Simulation summary

Compound  Symmetry  Case  Theory  Remark  Result
ordered CdGe0.5Si0.5As2  I-4, #82  at T = 600 K  r2SCAN+rVV10  -  lattice heat conductivity 3.0 W m⁻¹ K⁻¹; κL (isotopically pure) 3.0 W m⁻¹ K⁻¹; phonon thermal conductivity for a grain size of 100 nm 1.6 W m⁻¹ K⁻¹; phononic thermal diffusivity 1.8 mm²/s; isochoric volumetric heat capacity 1.67 MJ/(m³ K); heat-capacity-weighted anharmonic phonon linewidth as a percentage of frequency 2.8
Ba2Ca2Sb2O  I4/mmm, #139  at T = 600 K  r2SCAN+rVV10  -  a-axis lattice thermal conductivity 2.0 W m⁻¹ K⁻¹; κ_lat (b axis) 2.0 W m⁻¹ K⁻¹; κL,c 0.83 W m⁻¹ K⁻¹
MgFe(CO3)2  P-1, #2  at T = 300 K  r2SCAN+U  -  lattice heat conductivity 9.6 W m⁻¹ K⁻¹; κL (isotopically pure) 9.7 W m⁻¹ K⁻¹; phonon thermal conductivity for a grain size of 100 nm 7.6 W m⁻¹ K⁻¹; phononic thermal diffusivity 3.6 mm²/s; isochoric volumetric heat capacity 2.66 MJ/(m³ K); heat-capacity-weighted anharmonic phonon linewidth as a percentage of frequency 1.3
K2LiInAs2  Cmce  at 300 K  r2SCAN+rVV10  -  lattice heat conductivity 2.0 W m⁻¹ K⁻¹; κL (isotopically pure) 2.0 W m⁻¹ K⁻¹; phonon thermal conductivity for a grain size of 100 nm 1.4 W m⁻¹ K⁻¹; phononic thermal diffusivity 1.3 mm²/s; isochoric volumetric heat capacity 1.50 MJ/(m³ K); heat-capacity-weighted anharmonic phonon linewidth as a percentage of frequency 1.6
ordered MgTe0.75S0.25  Pmn2_1, #31  at T = 300 K  r2SCAN+rVV10  -  a-axis lattice thermal conductivity 6.5 W m⁻¹ K⁻¹; κ_lat (b axis) 5.9 W m⁻¹ K⁻¹; κL,c 7.4 W m⁻¹ K⁻¹
terbium cobaltate (TbCoO3)  Pnma, #62  at T = 600 K  r2SCAN+U  -  lattice heat conductivity 4.6 W m⁻¹ K⁻¹; κL (isotopically pure) 4.6 W m⁻¹ K⁻¹; phonon thermal conductivity for a grain size of 100 nm 3.5 W m⁻¹ K⁻¹; phononic thermal diffusivity 1.2 mm²/s; isochoric volumetric heat capacity 3.71 MJ/(m³ K); heat-capacity-weighted anharmonic phonon linewidth as a percentage of frequency 3.2
MgSiAsP  I2_12_12_1, #24  at T = 300 K  DFT (r2SCAN)  -  a-axis lattice thermal conductivity 18 W m⁻¹ K⁻¹; κ_lat (b axis) 19 W m⁻¹ K⁻¹; κL,c 16 W m⁻¹ K⁻¹
Cu2ZnTiS4  I-42m  at 300 K  DFT (r2SCAN)  -  a-axis lattice thermal conductivity 6.6 W m⁻¹ K⁻¹; κ_lat (b axis) 6.6 W m⁻¹ K⁻¹; κL,c 5.5 W m⁻¹ K⁻¹
CsNaTiO3  Cmcm  at 300 K  DFT (r2SCAN)  -  lattice heat conductivity 4.5 W m⁻¹ K⁻¹; κL (isotopically pure) 4.5 W m⁻¹ K⁻¹; phonon thermal conductivity for a grain size of 100 nm 3.5 W m⁻¹ K⁻¹; phononic thermal diffusivity 2.1 mm²/s; isochoric volumetric heat capacity 2.14 MJ/(m³ K); heat-capacity-weighted anharmonic phonon linewidth as a percentage of frequency 2.7
CuGeS3  P2_1/m, #11  at T = 300 K  r2SCAN+rVV10  metallic, and in good metals electrons carry most of the heat; the lattice part leaves out scattering by electrons, so may be too high  a-axis lattice thermal conductivity 4.7 W m⁻¹ K⁻¹; κ_lat (b axis) 13 W m⁻¹ K⁻¹; κL,c 0.91 W m⁻¹ K⁻¹
sodium lithium barium hydride NaLi2Ba3H9  P-3m1, #164  at T = 300 K  DFT (r2SCAN)  -  a-axis lattice thermal conductivity 3.7 W m⁻¹ K⁻¹; κ_lat (b axis) 3.7 W m⁻¹ K⁻¹; κL,c 3.7 W m⁻¹ K⁻¹
β-molybdenum diboride  R-3m, #166  at T = 600 K  DFT (r2SCAN)  metallic, and in good metals electrons carry most of the heat; by r2SCAN, their part is 74 W/(m K) at 300 K; the lattice part leaves out scattering by electrons, so may be too high  lattice heat conductivity 33 W m⁻¹ K⁻¹; κL (isotopically pure) 39 W m⁻¹ K⁻¹; phonon thermal conductivity for a grain size of 100 nm 17 W m⁻¹ K⁻¹; phononic thermal diffusivity 8.2 mm²/s; isochoric volumetric heat capacity 3.98 MJ/(m³ K); heat-capacity-weighted anharmonic phonon linewidth as a percentage of frequency 0.84